rhombohedral CeSmN<sub>2</sub> [R-3m] by DFT-r2SCAN => net moment without the 4f moments of Sm 0.00 μB per formula unit
orthorhombic RbAgCmTe<sub>3</sub> [Cmcm] by r2SCAN+rVV10 => states at the Fermi level per eV per atom of its element (Ag 4d) 0.26, states at the Fermi level per eV per atom of its element (Cm 6d) 0.14, states at the Fermi level per eV per atom of its element (Cm 5f) 0.14, states at the Fermi level per eV per atom of its element (Te 5s) 0.005, states at the Fermi level per eV per atom of its element (Te 5p) 0.88
monoclinic GeSi<sub>2</sub>O<sub>6</sub> [C2] by DFT-r2SCAN => bulk modulus 42 GPa
Ni14IrGe [Amm2] by DFT-r2SCAN => states at Fermi level with spin-orbit coupling 1.08 per eV per atom
monoclinic BaMnCl<sub>5</sub> [Cc] by r2SCAN+U+rVV10 => volume 24.8 Å³ per atom
rhombohedral As(0001)/orthorhombic SrZnO<sub>2</sub>(001) stack by r2SCAN+rVV10 => shortest distance across 2.77 Å, interface dipole 0.270 eV
CaMgAgIn [F-43m] by DFT-HSE06 => computed band gap 0.00 eV
monoclinic Ag<sub>8</sub>In<sub>2</sub>Sn [C2/m] by DFT-r2SCAN => mean Bader charge (Ag) -0.12 e, mean Bader charge (In) 0.35 e, mean Bader charge (Sn) 0.25 e